Calculated properties

With r²SCAN, we obtain for Ti$_{2}$ZrPb$_{3}$O$_{9}$ [Cm] a 1D RMS atomic displacement (Pb, 0 K) of 3.8 pm and a 1D RMS atomic displacement (Pb, 300 K) of 11.2 pm.

Calculations on Tb2SnS5 [Pbam] with r²SCAN yield a 1D RMS atomic displacement (S, 0 K) of 5.0 pm, a 1D RMS atomic displacement (S, 300 K) of 8.3 pm, a 1D RMS atomic displacement (Sn, 0 K) of 3.6 pm, a 1D RMS atomic displacement (Sn, 300 K) of 8.0 pm, a 1D RMS atomic displacement (Tb, 0 K) of 3.5 pm and a 1D RMS atomic displacement (Tb, 300 K) of 8.4 pm.